Simulation summary

Crystal & Method & Slope of the stacking-fault energy [mJ/m² per at.%] & Stacking-fault energy of the pure metal [mJ/m²] & Volume added per dissolved atom [Å³] \\
\hline
Ti(V) solid solution & r²SCAN & -14.156 & 349.498 & -2.338 \\